First-principles data

Within r2SCAN, ZrWMo [Imma] is found to have a conventional cell volume (Z = 4) of 220.3 Å³. CuAl2-type Ta2Ni [I4/mcm] was studied in PET-OMat-S (machine-learned potential), where its conventional cell volume equals 187.5 Å³ and its number of atoms in the cell equals 12. Mg2Pd3Zn [P4/mmm] was studied in r2SCAN, where its conventional cell volume equals 90.54 Å³, its number of formula units Z equals 1 and its volume per atom equals 15.09 Å³. Within r²SCAN+rVV10, RhOSe [Iba2] is found to have a conventional cell volume (48 atoms) of 681.1 Å³ and a volume per atom of 14.19 Å³.